Computed values

MgBi$_2$ (space group P4/nmm); r²SCAN+rVV10; interband ε$_2$ at 0.5 eV 205; interband ε$_2$ at 0.75 eV 75; interband ε$_2$ at 1 eV 32; interband ε$_2$ at 1.25 eV 18; interband ε$_2$ at 1.5 eV 11; interband ε$_2$ at 2 eV 8.5
TiRu$_3$Be$_8$ (space group P3m1); r2SCAN; interband ε$_2$ at 3 eV 21; interband ε$_2$ at 5 eV 6.9
TiNb$_3$In$_2$C$_2$ (space group P3m1); r2SCAN; interband ε$_2$ at 0.5 eV 59; interband ε$_2$ at 0.75 eV 33; interband ε$_2$ at 1 eV 29; interband ε$_2$ at 1.25 eV 29; interband ε$_2$ at 1.5 eV 21; interband ε$_2$ at 2 eV 17
Pd3Zn3Si (space group R-3m); r2SCAN; interband ε$_2$ at 3 eV 5.4; interband ε$_2$ at 5 eV 6.2
Ti2NbZn2 (space group P-1); r2SCAN; interband ε$_2$ at 0.5 eV 82; interband ε$_2$ at 0.75 eV 55; interband ε$_2$ at 1 eV 41; interband ε$_2$ at 1.25 eV 35; interband ε$_2$ at 1.5 eV 29; interband ε$_2$ at 2 eV 24
Rh$_2$GaB$_2$ (space group I4/mmm); r2SCAN; interband ε$_2$ at 0.5 eV 62; interband ε$_2$ at 0.75 eV 33; interband ε$_2$ at 1 eV 18; interband ε$_2$ at 1.25 eV 8.9; interband ε$_2$ at 1.5 eV 6.8; interband ε$_2$ at 2 eV 6.2
Rh$_7$SnBi$_2$Te$_2$ (space group C2/m); r2SCAN; interband ε$_2$ at 3 eV 13; interband ε$_2$ at 5 eV 6.3
Y$_3$Ga$_2$Sn$_3$ (space group Cmcm); r2SCAN; interband ε$_2$ at 0.5 eV 42; interband ε$_2$ at 0.75 eV 34; interband ε$_2$ at 1 eV 34; interband ε$_2$ at 1.25 eV 33; interband ε$_2$ at 1.5 eV 32; interband ε$_2$ at 2 eV 25
Hf$_2$AlGe (space group P2$_1$/m); r2SCAN; interband ε$_2$ at 0.5 eV 24; interband ε$_2$ at 0.75 eV 20; interband ε$_2$ at 1 eV 19; interband ε$_2$ at 1.25 eV 20; interband ε$_2$ at 1.5 eV 20; interband ε$_2$ at 2 eV 18
NiCu$_5$ (space group Amm2); r2SCAN; interband ε$_2$ at 3 eV 9.0; interband ε$_2$ at 5 eV 5.7
BaCaMg2Au4 (space group R-3m); r2SCAN; interband ε$_2$ at 3 eV 4.5; interband ε$_2$ at 5 eV 4.4
ZnBi (space group P6$_3$/mmc); r²SCAN+rVV10; interband ε$_2$ at 0.5 eV 82; interband ε$_2$ at 0.75 eV 25; interband ε$_2$ at 1 eV 14; interband ε$_2$ at 1.25 eV 24; interband ε$_2$ at 1.5 eV 28; interband ε$_2$ at 2 eV 20